First-principles data

Q: What does optB86b-vdW give for Ba₂Nb₂O₇ (barium niobium oxide) in C2/m?
A: The calculated smallest direct gap is 4.300 eV.

Q: What does HSE06 give for Li2Sr2PSb in P-6m2?
A: The calculated smallest direct gap is 1.785 eV.

Task: estimate the HSE06+D3(BJ) result for AsPO₂F₆ in P-1 (pressurized to 4 GPa).
Answer: calculated smallest direct gap 7.584 eV

Task: estimate the HSE06 result for Li₂CuP (lithium copper phosphide) in F-43m (same cell size and shape as Li₂CuAs).
Answer: calculated smallest direct gap 1.818 eV

Task: estimate the HSE06 result for ordered K₀.₅Na₀.₅Sr₀.₅Ca₀.₅I₃ in R3 (+1% uniaxial deformation along [11-20]).
Answer: calculated smallest direct gap 5.177 eV

Task: estimate the HSE06 result for rock-salt MgSe in Fm-3m (uniaxial [111] strain of -3%, laterally clamped).
Answer: calculated smallest direct gap 3.611 eV, energy relative to the unstrained cell 7.790 meV/atom and uniaxial stress, positive in tension -4.110 GPa
Measurements on unstrained MgSe (zinc blende, F-43m) find a band gap of 4.05 eV (300 K).

Task: estimate the r²SCAN+D3(BJ)-ATM result for CaInAlSe₄ (calcium indium aluminum selenide) in I-4.
Answer: calculated smallest direct gap 2.945 eV

Task: estimate the HSE06 result for Cu2HPO4 in P1.
Answer: calculated smallest direct gap 3.332 eV

Task: estimate the rSCAN result for Ag₃VTe₄ (silver vanadium telluride) in P-43m (-1% (110) biaxial strain).
Answer: calculated smallest direct gap 0.734 eV

Q: What does TASK give for MgHgZnTe3 in Cm?
A: The calculated smallest direct gap is 1.873 eV.

Q: What does r²SCAN give for the (100) face of KAuO₂ (potassium gold oxide) in Cmcm (10.8 Å slab)?
A: The calculated smallest direct gap is 1.535 eV.

Q: What does HSE06 give for Al₃PAs₂ in I-4m2 (+1.6% (110) biaxial strain)?
A: The calculated smallest direct gap is 2.506 eV, the energy relative to the unstrained cell is 4.274 meV/atom and the mean in-plane stress, positive in tension is 1.930 GPa.

Task: estimate the PBE0 result for Mg₂CuAlSe₄ (magnesium copper aluminum selenide) in I-4 (pressurized to 6 GPa).
Answer: calculated smallest direct gap 3.787 eV

Q: What does r²SCAN+rVV10 give for ordered Cd₀.₂Zn₀.₈Se₀.₆Te₀.₄ in R3m?
A: The calculated smallest direct gap is 0.434 eV.

Task: estimate the HSE06 result for CdRbSbCl₆ in P312 (+2.4% biaxial (0001) strain at constant perpendicular cell length).
Answer: calculated smallest direct gap 4.341 eV, energy relative to the unstrained cell 4.491 meV/atom and mean in-plane stress, positive in tension 0.999 GPa

Task: estimate the HSE12s result for the (001) face of anticotunnite Li₂O (8.7 Å slab).
Answer: calculated smallest direct gap 3.983 eV